Computed values

When orthorhombic BaTa₆O₁₆ (space group Amm2, orthorhombic) is calculated with r²SCAN, the field gradient Vzz (Ba) is 13.9 ×10²¹ V/m², the field gradient's asymmetry (Ba) is 0.90, the quadrupole coupling size (Ba) is 79.1 MHz and the highest NQR line (Ba) is 44.6 MHz.